AsPO4 (space group Pnma), (011) surface, ending in As over O, from the bulk band edges; r2SCAN+rVV10; E_vac − E_VBM: 8.29 eV
FeRuAlSi (space group F4̄3m); r²SCAN; maximum sphere-projected spin moment: 0.53 μB
Bi₂Ge₂Te₅ (space group R3m); r2SCAN+rVV10; shear modulus of elasticity: 17.5 GPa; Young's modulus (Y): 44.4 GPa; Poisson ratio: 0.26; D_calc: 6.99 g/cm3; hydrostatic bulk modulus: 30.0 GPa; elastic anisotropy (universal index): 0.79 [measured: Bi2Ge2Te5 (trigonal, P-3m1): density 7.244 g/cm³ (from X-ray cell)]
orthorhombic CZSiS; GGA-PBEsol; lowest q = 0 optical phonon frequency ν_opt (minus sign if imaginary): 63.34 1/cm; mean electronic dielectric constant ε∞: 7.692; n_avg (long-wavelength limit, mean over directions): 2.773
cubic SrTiO₃(110)/monoclinic LaTaO₄(100) stack; r2SCAN+rVV10; work of interfacial separation: 1.25 J/m2; closest atomic contact across the interface: 2.37 Å; interface dipole: 0.165 eV
MgNi₅As₄ (space group I4₁md); r2SCAN+rVV10; D_calc: 7.31 g/cm3; E_hull (compound itself excluded from the hull): 85 meV/atom; atomization energy per atom: 4.16 eV/atom; density of states at the Fermi level: 0.41 per eV per atom
KCu₂F₅ (space group C2/c); r²SCAN; hull distance: 33 meV/atom; atomization energy per atom: 3.78 eV/atom; D_calc: 3.88 g/cm3
HfZn (space group Pm-3m), (221) surface; r²SCAN; E_surf: 2.08 J/m2
Sc₃As₂Se (space group Immm); r²SCAN; Sc 3d PDOS at EF (states/eV/Sc atom): 0.51; As 4s PDOS at EF (states/eV/As atom): 0.002; As 4p PDOS at EF (states/eV/As atom): 0.062; Se 4p PDOS at EF (states/eV/Se atom): 0.052
Tl₄La₃NpS₈ (space group R3̄m); r2SCAN+rVV10; spacing between the uppermost valence band and the next one of like spin: 0.01 eV
LaPt₂As₂ (space group I4/mmm); r²SCAN; real part of the dielectric function at 633 nm: -2.3; dielectric loss factor ε″ at 633 nm wavelength: 12
KCN₅O₂ (space group Cc), (001) biaxial strain, ε = -1%; HSE (remark: doubtful); mh* (harmonic average over directions): 2.941 mₑ